First-principles data

With DFT (PBEsol), we obtain for V3AgCu (I4mm) an E_form of 0.09 eV atom⁻¹.

Calculations on orthorhombic ZnSeO3 (Pbca) with r2SCAN+D3 yield an E_form of -1.21 eV atom⁻¹. As measured, ZnSeO3 (phase not stated) has a formation enthalpy of -155.9 kcal/mol (298 K).

With r2SCAN+rVV10, we obtain for rhombohedral SnRb4Br6 (R-3c) a computed direct gap Eg^dir of 3.68 eV and a computed band gap including spin-orbit coupling of 3.45 eV.

Calculations on hexagonal SnAuY (P63mc) with r2SCAN meta-GGA yield an ωp of 1.5 eV, a root-mean-square Fermi velocity of 0.41 ×10⁶ m/s, a D(EF) including both spins of 0.13 per eV per atom, an electron-phonon coupling parameter λep of 0.11, an electron–phonon transport coupling constant λtr of 0.13 and a phonon energy ħω where cumulative λtr(ω) reaches λtr/2 of 9.3 meV.

Calculations on monoclinic ReV2S6 (Cm) (-1.5% uniaxial strain along [010]) with r2SCAN+D3(BJ) yield a V/N of 16.7 A^3/atom.

Calculations on Y2Ag3Au (P4mm) with r2SCAN meta-GGA (remark: metallic, and in good metals electrons carry most of the heat) yield a Pugh's ductility index (B/G) of 2.61, a vl of 3.80 km/s, a transverse speed of sound of 1.91 km/s, a Debye velocity of 2.15 km/s, a θ_Debye of 231 K and a theoretical minimum κL of 0.56 W m-1 K-1.

With r2SCAN meta-GGA, we obtain for tetragonal Pd2Rh5Mn (I4/mmm) (remark: metallic, and in good metals electrons carry most of the heat) a Pugh's ductility index (B/G) of 2.13, a vl of 5.61 km/s, a transverse speed of sound of 3.01 km/s, a Debye velocity of 3.36 km/s, a θ_Debye of 416 K and a theoretical minimum κL of 1.1 W m-1 K-1.

Calculations on β-Al1.25Ga0.75O3/β-Al0.75In0.25GaO3 on β-Ga2O3(010) with a dielectric-dependent hybrid with spin–orbit coupling yield a band offset CBM(second layer) − CBM(first layer) of -0.772 eV, a computed Eg(first layer) of 6.367 eV and a computed Eg(second layer) of 5.541 eV.

With r2SCAN meta-GGA, we obtain for tetragonal In2Zr9Mg (P4/mmm) a CIE L* of 79, a CIELAB a* of 1, a b* (CIELAB color) of 3 and a CIELAB chroma C* of 3.

With PET-MAD-S 1.6+D3(BJ) (machine-learned potential), we obtain for tetragonal Ga2CuAgSe4 (I-42m) an elastic tensor component C44 of 28.82 GPa, a ν_VRH of 0.348, a speed of sound (longitudinal, polycrystalline) of 4.012 km/s, a shear sound speed (polycrystalline) of 1.939 km/s and a Debye temperature derived from elastic moduli of 228.4 K.

Calculations on orthorhombic HgAu2SiS2Se2 (Fmm2) with mTASK yield a computed direct band gap of 0.409 eV.

With r2SCAN meta-GGA, we obtain for orthorhombic GaCo3Mn2 (Cmmm) an E_form of -0.17 eV atom⁻¹.

Calculations on tetragonal Ni2PdCu5 (I4/mmm) with DFT (PBEsol) yield a V/N of 11.5 A^3/atom.

Calculations on orthorhombic InY3S6 (Pnnm) with r2SCAN meta-GGA yield a hole effective mass along [010] of 1.1 m_e, a hole effective mass along c of 1.4 m_e and an a-axis hole effective mass of 1.8 m_e.

Calculations on tetragonal InAu3 (I4/mmm) with r2SCAN meta-GGA yield an In-site Vzz of 1.04 ×10²¹ V/m², an electric field gradient asymmetry η at the indium nucleus of 0.00, an absolute value of the nuclear quadrupole coupling constant of indium of 19.4 MHz and a highest nuclear quadrupole resonance frequency of indium of 3.23 MHz.

Calculations on orthorhombic Lu2S2Te (Immm) with optB88-vdW (remark: doubtful) yield an electron effective mass m* of 0.59 m_e.

Calculations on orthorhombic SnHgRbTe3 (Cmcm) with r2SCAN+rVV10 yield a ħω_p (intraband, unscreened) of 2.17 eV, a lowest bare plasma energy over all polarisations of 1.40 eV, a lowest-energy plasmon of 12.41 eV, an interband absorption onset energy of 0.55 eV, a solar absorptivity of the opaque material of 67 % and a visible light transmittance of a 10 nm film of 41 %.

With r2SCAN+rVV10, we obtain for the (0001) surface of BaMg2Sb2 (P-3m1) (ending in Mg over Sb) a Δz of surface Mg (positive away from the slab center) of -0.23 angstrom.

Calculations on rhombohedral TaTl3Se3S (R3m) with r2SCAN+rVV10 yield a Tl-site Vzz of -12.3 ×10²¹ V/m², an electric field gradient asymmetry η at the thallium nucleus of 0.19, a Ta-site Vzz of -2.41 ×10²¹ V/m², an electric field gradient asymmetry η at the tantalum nucleus of 0.00, an absolute value of the nuclear quadrupole coupling constant of tantalum of 185 MHz and a highest nuclear quadrupole resonance frequency of tantalum of 39.6 MHz.

Calculations on orthorhombic KAsO3 (Pbcn) with r2SCAN meta-GGA yield an average K Bader charge of 0.89 e, an average As Bader charge of 2.77 e and an average O Bader charge of -1.22 e.

Calculations on trigonal BAl3P3Sb (P3m1) with HSE06 hybrid DFT yield an E_form of -0.21 eV atom⁻¹.

Calculations on monoclinic VRbCsSe3 (C2/m) with r2SCAN+rVV10 shifted to the HSE06 gap yield a computed blueshift of the absorption onset from the bandgap of 0.16 eV, an energy at which direct absorption first reaches 10 per micrometre of 3.29 eV, an optical absorption coefficient for vertical transitions at a wavelength of 589 nm of 0.00 per μm and an ideal solar cell efficiency η (thickness L = 0.5 μm, direct absorption) of 10.6 %.

Calculations on FeCo3 (Fm-3m) (at 600 K) with r2SCAN meta-GGA (remark: metallic, and in good metals electrons carry most of the heat; by PBEsol, their part is 200 W/(m K) at 300 K; the lattice part leaves out scattering by electrons, so may be too high) yield a lattice thermal conductivity of 17 W m-1 K-1, an isotope-pure lattice thermal conductivity (LTC) of 17 W m-1 K-1, a lattice thermal conductivity including grain-boundary scattering (100 nm grains) of 14 W m-1 K-1, a thermal diffusivity α (lattice only) of 4.6 mm²/s, a volumetric heat capacity at constant volume of 3.62 MJ/(m³ K) and a heat-capacity-weighted anharmonic linewidth-to-frequency ratio in percent of 0.98.

With r2SCAN meta-GGA, we obtain for orthorhombic Ni4ZrSc2Ge4 (Immm) a V/N of 14.9 A^3/atom.